With CAM-B3LYP, we obtain for AgGa3As2Se2 (P-4m2) a conventional cell volume (8 atoms) of 193.0 Å³.